First-principles data

| Formula | Space group | Functional | Remark | Result |
|---|---|---|---|---|
| delta-aluminum oxyhydroxide | Pmn21 | LDA | - | cell volume V (8 atoms) 54.24 Å³ |
| AlMg3Sc4 | P4/mmm | AM05 | - | conventional cell volume 173.9 Å³; number of formula units Z 1 |
| MgPt5 | Cmmm | MACE-MPA-0 (machine-learned potential) | - | conventional cell volume 185.6 Å³; number of formula units Z 2 |
| Fe2Mn7O6 | C2/m | PET-OMat-S (machine-learned potential) | doubtful: it relaxed to a cell whose proportions differ from the given one's by over 8% | cell volume 437.8 Å³; number of formula units Z 2 |
| HfN8Si5 | F-43m | SevenNet-0+D3(BJ) (machine-learned potential) | - | cell volume 512.8 Å³; number of atoms in the cell 56 |
| Al4O12TiZr2 | R-3 | SevenNet-l3i5 (machine-learned potential) | - | volume of the conventional unit cell (hexagonal axes) 588.8 Å³; number of formula units Z 3; volume per atom 10.33 Å³ |
| GaAlP2 | R3m | GFN1-xTB (tight binding) | - | volume of the conventional unit cell (hexagonal axes) 526.3 Å³; number of formula units Z 6 |
| PS4Sc5 | Immm | PBEsol | - | conventional cell volume (Z = 2) 345.3 Å³; volume per atom 17.27 Å³ |